Formula, Symmetry, Theory, Result
indium suboxide, "I41/acd, no. 142", r2SCAN, unit cell volume (24 atoms) 550.8 Å³
hcp platinum, "P63/mmc, no. 194", r2SCAN, unit cell volume (2 atoms) 30.89 Å³
TaTiPb2O6, "P4/mmm, no. 123", WC, unit cell volume 127.5 Å³; number of formula units Z 1
PtHf, "Pnma, no. 62", r2SCAN, unit cell volume 149.1 Å³; number of formula units Z 4
Al3AgCo3, "I4mm, no. 107", PBEsol, unit cell volume 183.9 Å³; number of formula units Z 2
AlScN2, "P4/mmm, no. 123", SCAN, unit cell volume 40.11 Å³; number of formula units Z 1
MgCdO2, P-4m2, RPBE, unit cell volume 59.60 Å³; number of formula units Z 1
GaFeZr, "P-62m, no. 189", r2SCAN, unit cell volume (9 atoms) 138.1 Å³